Q: What does r²SCAN give for FeNiRh2Pt in P21/m, #11?
A: The nearest neighbours (Fe–Rh) is 2.49 Å, the nearest neighbours (Ni–Pt) is 2.57 Å and the nearest neighbours (Ni–Rh) is 2.57 Å.

Q: What does r2SCAN+rVV10 give for Nb2NiSe4S2 in C2/m?
A: The absorption of a small sphere in water (400 to 700 nm) is 10 μm²/μm³ and the absorption of a small sphere in water (700 to 1350 nm) is 4.7 μm²/μm³.

Q: What does r2SCAN+rVV10 give for TlGaOS in Pca21?
A: The quadrupole coupling size (S) is 16.2 MHz and the highest NQR line (S) is 8.18 MHz.

Task: estimate the r²SCAN result for Y11Co4In9 in Cmmm, #65.
Answer: calculated band gap 0.00 eV

Q: What does r²SCAN give for TaCu4Au in F-43m?
A: The nearest neighbours (Cu–Cu) is 2.40 Å, the nearest neighbours (Cu–Au) is 2.82 Å and the nearest neighbours (Ta–Cu) is 2.82 Å.

Q: What does PBEsol+DMFT at 600 K, paramagnetic give for Rh3V2O10 in P42/mnm, #136 (double counting: following, bands: pbesol, kelvin: 600)?
A: The paramagnet's gap by DMFT is 0.0 eV, the paramagnet's largest lasting local moment along one axis by DMFT is 0.46 μB and the largest instantaneous local moment along one axis by DMFT is 1.38 μB.

Task: estimate the r2SCAN+U result for TlUBr5 in C2/c.
Answer: electron density of states mass 18 m_e, effective density of conduction states at 300 K 1.9e+21 per cm³, distance to the next conduction band of its spin 0.22 eV, hole mass 15 m_e, hole density of states mass 13 m_e and effective density of valence states at 300 K 1.1e+21 per cm³

Task: estimate the r²SCAN result for FeAl2Se4 in I-4.
Answer: distance to the next valence band of its spin 0.87 eV

Q: What does PBEsol + spin-orbit coupling give for Ca6Sn2ON in Fm-3m, #225?
A: The electron phonon coupling lambda is 0.22, the three lowest branches share of lambda is 23 %, the superconducting temperature is 0.00 K, the superconducting temperature anisotropic is 0.00 K, the Sommerfeld coefficient with phonon enhancement is 14 mJ/(K² mol of formula units) and the states of both spins at Fermi level is 0.49 per eV per atom.

Task: estimate the r2SCAN+rVV10 shifted to the HSE06 gap result for TlGeBrF2 in P21/m.
Answer: refractive index at 589 nm (nearly perpendicular to the ab plane) 1.94, refractive index at 589 nm (along b) 1.99 and refractive index at 589 nm (at 5° from a) 2.29

Q: What does LDA give for a (311) slab of C15 TaCr2 (no spin)?
A: The work function is 4.58 eV.

Q: What does r²SCAN give for TiCrCo in Imma?
A: The largest spin moment within a sphere is 1.63 μB, the mean spin splitting in the top 1 eV of filled states is 0.188 eV, the mean spin splitting in the bottom 1 eV of empty states is 0.13 eV and the largest spin polarisation of a current is 25 %.

Q: What does a calculation of effective masses (r2SCAN on HSE06's structure, without spin-orbit coupling) give for zinc-blende BeSe in F-43m, #216?
A: The mean hole mass is 0.55 mₑ, the hole mass in the lightest direction is 0.55 mₑ, the hole mass in the heaviest direction is 0.55 mₑ, the density-of-states mass of the holes is 1.88 mₑ, the holes' distance to the next band at their edge is 0.00 eV and the holes' least distance to the next band, among the states near their edge is 0.00 eV.

Task: estimate the r²SCAN result for CuSnBi in P63mc, #186 (at 2 GPa).
Answer: change in volume -3.651 %

Q: What does r2SCAN+U give for Tl2Cu(SO4)2·6H2O in P21/c?
A: The nearest neighbours (H–O) is 0.98 Å, the nearest neighbours (S–O) is 1.48 Å, the nearest neighbours (Cu–O) is 1.95 Å and the nearest neighbours (Tl–O) is 2.85 Å.

Q: What does r²SCAN give for Cd3GeO in Pm-3m (on the lattice of Ca3GeO)?
A: The mean distance to the nearest neighbour is 2.547 Å and the mean distance from the Cd site to its 2 nearest neighbours is 2.352 Å.